Within DFT-r2SCAN, Al<sub>3</sub>In<sub>2</sub>RhY<sub>3</sub> in P-62m is found to have an interband ε2 (3 eV) of 15 and an interband ε2 (5 eV) of 8.7.
Within DFT-r2SCAN, GaAuNi<sub>2</sub> in P4/mmm is found to have an interband ε2 (0.5 eV) of 31, an interband ε2 (0.75 eV) of 48, an interband ε2 (1 eV) of 86, an interband ε2 (1.25 eV) of 69, an interband ε2 (1.5 eV) of 38 and an interband ε2 (2 eV) of 20.
Within DFT-r2SCAN, Sc4TeSe2 in Cmcm is found to have an interband ε2 (3 eV) of 4.9 and an interband ε2 (5 eV) of 7.4.
AlMg<sub>4</sub>La<sub>15</sub> in P4/mmm was studied in DFT-r2SCAN, where its interband ε2 (0.5 eV) equals 105, its interband ε2 (0.75 eV) equals 74, its interband ε2 (1 eV) equals 54, its interband ε2 (1.25 eV) equals 40, its interband ε2 (1.5 eV) equals 34 and its interband ε2 (2 eV) equals 24.
ZrHfAs in Pnma was studied in DFT-r2SCAN, where its interband ε2 (3 eV) equals 14 and its interband ε2 (5 eV) equals 10.
RhPtTe<sub>2</sub> in R3m was studied in r2SCAN+rVV10, where its interband ε2 (0.5 eV) equals 51, its interband ε2 (0.75 eV) equals 34, its interband ε2 (1 eV) equals 33, its interband ε2 (1.25 eV) equals 28, its interband ε2 (1.5 eV) equals 21 and its interband ε2 (2 eV) equals 18.
Within DFT-r2SCAN, RhMn<sub>5</sub> in Cmmm is found to have an interband ε2 (0.5 eV) of 24, an interband ε2 (0.75 eV) of 27, an interband ε2 (1 eV) of 29, an interband ε2 (1.25 eV) of 28, an interband ε2 (1.5 eV) of 27 and an interband ε2 (2 eV) of 25.
Within DFT-r2SCAN, Pt<sub>2</sub>Ca<sub>3</sub>Ba<sub>2</sub> in C2/m is found to have an interband ε2 (3 eV) of 6.1 and an interband ε2 (5 eV) of 3.6.
Within DFT-r2SCAN, Zn<sub>5</sub>AgZr<sub>6</sub> in Immm is found to have an interband ε2 (0.5 eV) of 45, an interband ε2 (0.75 eV) of 40, an interband ε2 (1 eV) of 32, an interband ε2 (1.25 eV) of 25, an interband ε2 (1.5 eV) of 22 and an interband ε2 (2 eV) of 25.
Sn<sub>2</sub>RhMgSr in P4/nmm was studied in DFT-r2SCAN, where its interband ε2 (0.5 eV) equals 35, its interband ε2 (0.75 eV) equals 29, its interband ε2 (1 eV) equals 23, its interband ε2 (1.25 eV) equals 19, its interband ε2 (1.5 eV) equals 16 and its interband ε2 (2 eV) equals 13.
AlAg<sub>15</sub>Mg<sub>4</sub> in P4/mmm was studied in DFT-r2SCAN, where its interband ε2 (0.5 eV) equals 41, its interband ε2 (0.75 eV) equals 14, its interband ε2 (1 eV) equals 5.2, its interband ε2 (1.25 eV) equals 3.1, its interband ε2 (1.5 eV) equals 1.7 and its interband ε2 (2 eV) equals 0.91.
AlGaAg<sub>5</sub> in Cmcm was studied in DFT-r2SCAN, where its interband ε2 (0.5 eV) equals 75, its interband ε2 (0.75 eV) equals 64, its interband ε2 (1 eV) equals 51, its interband ε2 (1.25 eV) equals 32, its interband ε2 (1.5 eV) equals 25 and its interband ε2 (2 eV) equals 17.
Within r2SCAN+rVV10, BiSnIn<sub>3</sub> in C2/m is found to have an interband ε2 (3 eV) of 5.7 and an interband ε2 (5 eV) of 3.2.
Within DFT-r2SCAN, SnPt<sub>8</sub>La<sub>2</sub> in Amm2 is found to have an interband ε2 (0.5 eV) of 55, an interband ε2 (0.75 eV) of 54, an interband ε2 (1 eV) of 42, an interband ε2 (1.25 eV) of 39, an interband ε2 (1.5 eV) of 34 and an interband ε2 (2 eV) of 20.
Within DFT-r2SCAN, CoCrNb in Imma is found to have an interband ε2 (0.5 eV) of 78, an interband ε2 (0.75 eV) of 65, an interband ε2 (1 eV) of 53, an interband ε2 (1.25 eV) of 42, an interband ε2 (1.5 eV) of 38 and an interband ε2 (2 eV) of 36.
Au<sub>8</sub>Pd<sub>2</sub>Sc in C2/m was studied in DFT-r2SCAN, where its interband ε2 (3 eV) equals 11 and its interband ε2 (5 eV) equals 6.5.
Within DFT-r2SCAN, Sr3Ni4Ir2As6 in Immm is found to have an interband ε2 (3 eV) of 7.2 and an interband ε2 (5 eV) of 7.8.
Within DFT-r2SCAN, In<sub>5</sub>PdMg in P4/mmm is found to have an interband ε2 (0.5 eV) of 135, an interband ε2 (0.75 eV) of 92, an interband ε2 (1 eV) of 61, an interband ε2 (1.25 eV) of 40, an interband ε2 (1.5 eV) of 37 and an interband ε2 (2 eV) of 20.
Within DFT-r2SCAN, InPd<sub>2</sub>Sr<sub>2</sub> in Immm is found to have an interband ε2 (3 eV) of 6.4 and an interband ε2 (5 eV) of 3.4.
SnIrSc in P-62m was studied in DFT-r2SCAN, where its interband ε2 (3 eV) equals 16 and its interband ε2 (5 eV) equals 10.
Within DFT-r2SCAN, Sn<sub>2</sub>InPdBa in I4mm is found to have an interband ε2 (3 eV) of 12 and an interband ε2 (5 eV) of 5.7.
In<sub>2</sub>PdMg<sub>4</sub> in Cmmm was studied in DFT-r2SCAN, where its interband ε2 (0.5 eV) equals 79, its interband ε2 (0.75 eV) equals 61, its interband ε2 (1 eV) equals 55, its interband ε2 (1.25 eV) equals 31, its interband ε2 (1.5 eV) equals 20 and its interband ε2 (2 eV) equals 22.
the thulium osmium silicide TmOs$_2$Si$_2$ in #139 was studied in DFT-r2SCAN, where its interband ε2 (0.5 eV) equals 46, its interband ε2 (0.75 eV) equals 34, its interband ε2 (1 eV) equals 25, its interband ε2 (1.25 eV) equals 20, its interband ε2 (1.5 eV) equals 13 and its interband ε2 (2 eV) equals 6.8.
Within r2SCAN+rVV10, SnY<sub>2</sub>As in R-3m is found to have an interband ε2 (3 eV) of 9.1 and an interband ε2 (5 eV) of 8.6.
ScWB4 in P6/mmm was studied in DFT-r2SCAN, where its interband ε2 (0.5 eV) equals 32, its interband ε2 (0.75 eV) equals 28, its interband ε2 (1 eV) equals 23, its interband ε2 (1.25 eV) equals 19, its interband ε2 (1.5 eV) equals 19 and its interband ε2 (2 eV) equals 19.
LaZrTaIr2 in I-4m2 was studied in DFT-r2SCAN, where its interband ε2 (0.5 eV) equals 33, its interband ε2 (0.75 eV) equals 30, its interband ε2 (1 eV) equals 23, its interband ε2 (1.25 eV) equals 23, its interband ε2 (1.5 eV) equals 21 and its interband ε2 (2 eV) equals 21.
Zn<sub>3</sub>Ni<sub>2</sub>Ca in P6/mmm was studied in DFT-r2SCAN, where its interband ε2 (0.5 eV) equals 86, its interband ε2 (0.75 eV) equals 41, its interband ε2 (1 eV) equals 31, its interband ε2 (1.25 eV) equals 18, its interband ε2 (1.5 eV) equals 14 and its interband ε2 (2 eV) equals 13.
Within DFT-r2SCAN, RuNi<sub>2</sub>Sc<sub>3</sub> in P4/mmm is found to have an interband ε2 (0.5 eV) of 68, an interband ε2 (0.75 eV) of 48, an interband ε2 (1 eV) of 33, an interband ε2 (1.25 eV) of 16, an interband ε2 (1.5 eV) of 14 and an interband ε2 (2 eV) of 9.8.
Within r2SCAN+rVV10, Nb<sub>2</sub>PTe<sub>2</sub> in R-3m is found to have an interband ε2 (0.5 eV) of 11, an interband ε2 (0.75 eV) of 6.1, an interband ε2 (1 eV) of 13, an interband ε2 (1.25 eV) of 22, an interband ε2 (1.5 eV) of 16 and an interband ε2 (2 eV) of 19.
Within DFT-r2SCAN, GaMnNbC in P-3m1 is found to have an interband ε2 (0.5 eV) of 25, an interband ε2 (0.75 eV) of 31, an interband ε2 (1 eV) of 30, an interband ε2 (1.25 eV) of 30, an interband ε2 (1.5 eV) of 26 and an interband ε2 (2 eV) of 22.
PtPd<sub>3</sub>Fe<sub>2</sub> in Cmmm was studied in DFT-r2SCAN, where its interband ε2 (3 eV) equals 15 and its interband ε2 (5 eV) equals 5.4.
Within DFT-r2SCAN, Ti2Ir2Sn in P4/mbm is found to have an interband ε2 (0.5 eV) of 45, an interband ε2 (0.75 eV) of 45, an interband ε2 (1 eV) of 46, an interband ε2 (1.25 eV) of 45, an interband ε2 (1.5 eV) of 31 and an interband ε2 (2 eV) of 28.